Calculated properties

HfTiC<sub>2</sub> [P4/mmm] | PET-OMAD-S (machine-learned potential) | cell volume 44.71 Å³ | number of atoms in the cell 4